Computed values

compound; space group; system; theory; result
Zn₂Ag₃CuSr₄; Cm; -; r2SCAN+D3(BJ); density of states within about 0.2 eV of the Fermi level 0.469 states/eV per atom
AlTlFe; I4mm; same cell size and shape as FeGeAl; PBEsol+SOC; density of states within about 0.2 eV of the Fermi level 0.613 states/eV per atom
SnZn₂Ti₃; P4/mmm; same cell size and shape as Ti₃Zn₂Ga; PBEsol; density of states within about 0.2 eV of the Fermi level 0.868 states/eV per atom
SnAuHf; F-43m; -; HISS+SOC; "density of states within about 0.2 eV of the Fermi level 0.501 states/eV per atom; mean Fermi velocity 5.849 10⁵ m/s"
Nb3MoSi2Ge2; Pmm2; -; HSE06; density of states within about 0.2 eV of the Fermi level 0.335 states/eV per atom
tetragonal Mo₂B; I4/mcm; +1.5% equibiaxial strain in (100); PBEsol; "density of states within about 0.2 eV of the Fermi level 0.691 states/eV per atom; energy relative to the unstrained cell 8.919 meV/atom; mean in-plane stress, positive in tension 7.906 GPa"
Nb4Cu3; P6/mmm; -; r2SCAN+rVV10; density of states within about 0.2 eV of the Fermi level 0.859 states/eV per atom
ZnLiSrAs₂; I-4m2; -; LDA; density of states within about 0.2 eV of the Fermi level 0.393 states/eV per atom